Simulation summary

Crystal & Space group & observed & Method & Mean linear thermal expansion coefficient at 300 K [10⁻⁶/K] & Mean Grüneisen parameter at 300 K & Heat capacity at constant pressure at 300 K [J/(mol K)] & Entropy at 298.15 K [J/(mol K)] \\
\hline
zinc-blende CdSe & F-43m & CdSe (P63mc): linear thermal expansion coefficient 3.8 10⁻⁶/K (300 K), heat capacity 11.8 cal/(mol K); CdSe (α, P63mc): standard entropy 86.76 J/(mol K) (298.15 K, low-temperature calorimetry) & PBEsol & 3.612 & 0.403 & 48.18 & 86.26 \\